{"formula": "Ti13In3", "sg": "Amm2", "xc": "r²SCAN", "density of states at the Fermi level [per eV per atom]": 0.75}
{"formula": "NbPtZn", "sg": "Immm", "xc": "r²SCAN", "density of states at the Fermi level [per eV per atom]": 0.34}
{"formula": "BaCu3Sb2", "sg": "C2/m", "xc": "r²SCAN", "density of states at the Fermi level [per eV per atom]": 0.27}
{"formula": "bilayer ruthenate Ca3Ru2O7", "xc": "r²SCAN", "density of states at the Fermi level [per eV per atom]": 0.30}
{"formula": "Ca2Ag3Zn4Al", "sg": "P-4m2", "xc": "r²SCAN", "density of states at the Fermi level [per eV per atom]": 0.46}
{"formula": "La2Ga3Al2", "sg": "Cmcm", "xc": "r²SCAN", "density of states at the Fermi level [per eV per atom]": 0.40}
{"formula": "Am5Ru2O12", "sg": "C2/m", "xc": "r²SCAN", "density of states at the Fermi level [per eV per atom]": 0.52}
{"formula": "anti-Th3P4-type La4Sb3", "xc": "r2SCAN+rVV10", "density of states at the Fermi level [per eV per atom]": 1.14}
{"formula": "TiPd6Ag", "sg": "P4/mmm", "xc": "r²SCAN", "density of states at the Fermi level [per eV per atom]": 0.74}
{"formula": "PdAu14Sb", "sg": "Amm2", "xc": "r²SCAN", "density of states at the Fermi level [per eV per atom]": 0.34}
{"formula": "ScTiCoRh", "sg": "P4mm", "xc": "r²SCAN", "density of states at the Fermi level [per eV per atom]": 0.43}
{"formula": "BaAg4Zn4", "sg": "I4/m", "xc": "r²SCAN", "density of states at the Fermi level [per eV per atom]": 0.35}
{"formula": "YAu4Zn6", "sg": "P-6m2", "xc": "r²SCAN", "density of states at the Fermi level [per eV per atom]": 0.37}
{"formula": "LaAg3", "sg": "Cmcm", "xc": "r²SCAN", "density of states at the Fermi level [per eV per atom]": 0.49}
{"formula": "SrRh6SiP3", "sg": "P-6m2", "xc": "r²SCAN", "density of states at the Fermi level [per eV per atom]": 0.44}
{"formula": "Co3Pd5", "sg": "Cmmm", "xc": "r²SCAN", "density of states at the Fermi level [per eV per atom]": 0.65}
{"formula": "Ba3Ag4Sn2", "sg": "C2/m", "xc": "r²SCAN", "density of states at the Fermi level [per eV per atom]": 0.48}
{"formula": "ScCoIr2B", "sg": "P4/mmm", "xc": "r²SCAN", "density of states at the Fermi level [per eV per atom]": 0.28}
{"formula": "Hf2ZrZn", "sg": "P4mm", "xc": "r²SCAN", "density of states at the Fermi level [per eV per atom]": 0.90}
{"formula": "TaCr", "sg": "P63/mmc", "xc": "r²SCAN", "density of states at the Fermi level [per eV per atom]": 0.61}
{"formula": "Ni3P", "sg": "P42/n", "xc": "r²SCAN", "density of states at the Fermi level [per eV per atom]": 0.57}
{"formula": "Sr2Ru5B4", "sg": "Fmmm", "xc": "r²SCAN", "density of states at the Fermi level [per eV per atom]": 0.55}
{"formula": "LaY2Ga4", "sg": "Immm", "xc": "r²SCAN", "density of states at the Fermi level [per eV per atom]": 0.54}
{"formula": "La3RhPt8", "sg": "R-3m", "xc": "r²SCAN", "density of states at the Fermi level [per eV per atom]": 0.74}
{"formula": "Ce2Ir2Pb", "sg": "P4/mbm", "xc": "r²SCAN", "density of states at the Fermi level [per eV per atom]": 0.91}